First-principles data

At the DFT (LDA) level, CdHg2ZnS4 (space group Cm) (uniaxial [100] strain of -1.5%) shows an energy relative to the unstrained cell of 1.169 meV/atom and a uniaxial stress, positive in tension of -1.057 GPa.
According to PET-OMat-S (machine-learned potential), scandium monotelluride (ScTe) (space group P63/mmc) ((0001)-plane biaxial strain: -0.8%) has an energy relative to the unstrained cell of 0.740 meV/atom and a mean in-plane stress, positive in tension of -0.573 GPa.